Simulation summary

| crystal | space group | functional | lattice thermal conductivity along a at 600 K by the Boltzmann equation in HSE06 [W/(m K)] | lattice thermal conductivity along b at 600 K by the Boltzmann equation in HSE06 [W/(m K)] | lattice thermal conductivity along c at 600 K by the Boltzmann equation in HSE06 [W/(m K)] | free path beyond which half of the heat is carried at 600 K by the Boltzmann equation in HSE06 [nm] | mean lattice thermal conductivity with one isotope of each element at 600 K by the Boltzmann equation in HSE06 [W/(m K)] | share of the heat-carrying phonons' scattering that is by four-phonon collisions at 600 K by the Boltzmann equation in HSE06 [%] |
|---|---|---|---|---|---|---|---|---|
| Mg6TiO8 | Fm-3m | HSE06 | 5.71 | 5.71 | 5.71 | 14.6 | 5.76 | 9.1 |